DFT results

r2SCAN+U gives FeP2O7 (P2_1, no. 4) a highest magnetic moment on any atom of 4.03 μB, a saturation magnetisation μ_0M_s of 0.00 T and a ferromagnetic stabilization energy relative to the lowest competing magnetic order of -11 meV per magnetic atom.